First-principles data

[r2SCAN] Ti2Mn2RhIrGa2 (space group P-4m2): unit cell volume = 114.9 Å³, number of atoms in the cell = 8